According to harmonic phonons (r²SCAN, with PBEsol+U's Born charges), Gd2Cr3O12 (C2/c) has a band-edge frequency ratio f_upper/f_lower of the first phononic bandgap calculated with r2SCAN (1 if no gap exists) of 1.14, a r2SCAN zero-point vibrational energy of 75.1 meV atom⁻¹, a vib. entropy (298 K, r2SCAN) of 343 J/(mol K) and a constant-volume heat capacity at 298 K (r2SCAN, harmonic approximation) of 306 J/(mol K).